Calculated properties

YCrBr6 (C2) by r2SCAN+U+rVV10 => nearest neighbours (Cr–Br) 2.52 Å, nearest neighbours (Y–Br) 2.78 Å
Cs2TlTaSe4 (I-42m) by r2SCAN (remark: doubtful) => hole mass (harmonic mean over directions) 1.240 m_e
K2SnTaO6 (Fm-3m) by MS2 => energy of formation -2.16 eV/atom
BaH4P2O8 (Pccn) by r2SCAN shifted to the HSE06 gap => onset of direct absorption at 1 per μm 8.36 eV, computed onset above band gap 0.79 eV, onset of direct absorption at 10 per μm 9.13 eV, direct absorption at 589 nm 0.00 per μm, efficiency of an ideal solar cell 0.5 μm thick by direct absorption 0.0 %
AlInCu2Se3S (P1), holes by r2SCAN + spin-orbit coupling (remark: The undoped crystal's own electrons and holes change the coefficient by 10 μV/K or more up to 10¹⁹ per cm³ at 900 K, and the second set's often at heavier doping and lower temperature too. Those values hang on the gap, and on giving electrons and holes the same relaxation time. r2SCAN usually makes a gap too narrow. HSE06 gives these bands a gap of 1.55 eV) => Seebeck coefficient at 600 K (doping 1e+18 per cm³) 707 μV/K, Seebeck coefficient at 600 K (doping 1e+19 per cm³) 512 μV/K, Seebeck coefficient at 600 K (doping 1e+20 per cm³) 319 μV/K, Seebeck coefficient at 600 K (doping 1e+21 per cm³) 152 μV/K
C11H11NO5Zn (P21) by r2SCAN+rVV10 shifted to the HSE06 gap => onset of direct absorption at 1 per μm 5.14 eV, computed onset above band gap 0.07 eV, onset of direct absorption at 10 per μm 5.22 eV, direct absorption at 589 nm 0.00 per μm, efficiency of an ideal solar cell 0.5 μm thick by direct absorption 0.0 %
Al2Hf6O (Fm-3m) by r2SCAN (remark: the crystal is unstable) => energy given off on taking up solid Mg 2.03 eV per Mg atom
Zn2Hg2CdSe5 (I-4m2), on the lattice of MgHg2Zn2Se5 by HSE03 => computed smallest direct gap 0.843 eV
Hf4CN3 (P-3m1) by r2SCAN => spin polarisation of the current, negative for the minority spin 0.00 %, lowest plasma frequency of any direction 3.14 eV, highest plasma frequency of any direction 5.17 eV, resistivity times mean free path 17.1 10⁻¹⁶ Ω m², resistivity times mean free path, along the best axis 14.1 10⁻¹⁶ Ω m², resistivity times mean free path, along the worst axis 29.9 10⁻¹⁶ Ω m²
ZnNaCsS2 (C2/c) by vdW-DF2 => hole mass (harmonic mean over directions) 0.822 m_e
Ag2Zn3Al3 (R32) by r2SCAN => bulk modulus 95 GPa
ZrGaF5 (P21/c) by r2SCAN => electron density of states mass 4.5 m_e, effective density of conduction states at 300 K 2.4e+20 per cm³, distance to the next conduction band 0.14 eV, hole mass 11 m_e, hole density of states mass 14 m_e, effective density of valence states at 300 K 1.3e+21 per cm³
2H-CoBaO3 (P63/mmc) by r2SCAN+DMFT at 600 K with no U on the anions, paramagnetic, from the conductivity under 0.5 eV => plasma energy of the conductivity under 0.5 eV by DMFT 1.86 eV
L12 NbIr3(100) deposited on hexagonal Si3N4(10-10) by r2SCAN+rVV10 => shortest distance across 2.10 Å, interface dipole -0.259 eV
LiN (Immm) by r2SCAN => elastic constant (C11) 113 GPa, elastic constant (C12) 10.1 GPa, elastic constant (C13) 34.1 GPa, elastic constant (C22) 237 GPa, elastic constant (C23) 15.0 GPa, elastic constant (C33) 177 GPa
hexagonal AuSn(10-10) contact to hexagonal SrIn2P2(0001) by r2SCAN+rVV10 with HSE06 band edges (remark: this method failed a lab check: a barrier's change between two metals on one substrate) => electron barrier 0.88 eV, hole barrier 0.12 eV
MoLiFr2I6 (Fm-3m) by r2SCAN+U+rVV10 => energy of formation -1.17 eV/atom
Sr3Th2UN6 (C2/m) by r2SCAN => nearest neighbours (U–N) 2.33 Å, nearest neighbours (Th–N) 2.50 Å, nearest neighbours (Sr–N) 2.71 Å
Y4SnGeN2 (P-6m2) by r2SCAN => elastic constant (C11) 176 GPa, elastic constant (C12) 57.2 GPa, elastic constant (C13) 69.0 GPa, elastic constant (C33) 200 GPa, elastic constant (C44) 67.6 GPa
Ti2Co3YN4 (C2/m) by r2SCAN (remark: the magnetic order is undecided) => largest atomic moment 2.12 μB, magnetisation 0.52 T, size of the spin polarisation at Fermi level 46 %, lead of parallel spins over the best other order 0.0 meV per magnetic atom
Co3SmP2 (Pmmn) by r2SCAN => states at the Fermi level 0.48 per eV per atom
Fe5V3 (Im-3m) by r2SCAN => plasma frequency 3.92 eV, rms Fermi velocity 3.36 ×10⁵ m/s, resistivity times mean free path 11.2 ×10⁻¹⁶ Ω m², spin polarisation of current 50 %
HI3 (P21/m), at 4.5 GPa by HSE06+D3 => volume 28.7 Å³/atom
CoCuAg2O4 (P2/m) by r2SCAN => shear modulus 49 GPa, Young's modulus 134 GPa
Ga2ZnCu6 (C2/m) by r2SCAN => states at the Fermi level per eV per atom of its element (Cu 3d) 0.082, states at the Fermi level per eV per atom of its element (Zn 3d) 0.008, states at the Fermi level per eV per atom of its element (Ga 4s) 0.077, states at the Fermi level per eV per atom of its element (Ga 4p) 0.37
Ru2Sb3P (Pm) by r2SCAN => hydrostatic bulk modulus 134 GPa
Bi2Ge2S5 (P-3m1) by HSE06 => electronic permittivity 15.1, refractive index 3.89, birefringence 0.924, reflectance below the gap 0.349, electronic polarisability 41.1 Å³ per formula unit
Bi2GeS4 (R-3m) by r2SCAN + spin-orbit coupling (remark: The undoped crystal's own electrons and holes change the coefficient by 10 μV/K or more up to 10¹⁸ per cm³ at 600 K and up to 10¹⁹ at 900 K, and the second set's often at heavier doping and lower temperature too. Those values hang on the gap, and on giving electrons and holes the same relaxation time. r2SCAN usually makes a gap too narrow. HSE06 gives these bands a gap of 0.73 eV) => undoped Seebeck coefficient with scattering by density of states (300 K) -738 μV/K, undoped Seebeck coefficient with scattering by density of states (600 K) -382 μV/K, undoped Seebeck coefficient with scattering by density of states (900 K) -259 μV/K
AlAsTe (P213) by r2SCAN => energy of formation -0.36 eV/atom
Ta8B11 (Imm2) by r2SCAN => colour CIELAB (L*) 77, colour CIELAB (a*) 0.00, colour CIELAB (b*) 2, colour CIELAB (C*) 2
monoclinic As2S3(010)/cuprite Cu2O(110) heterostructure by r2SCAN+rVV10 with HSE06 band edges => valence offset (film less substrate) -1.28 eV, conduction offset (film less substrate) -0.53 eV
SrP2F12 (P-4m2) by r2SCAN+rVV10 => layer strain when freed -0.4 %, layer spacing in the crystal 7.30 Å, shortest contact between layers 2.90 Å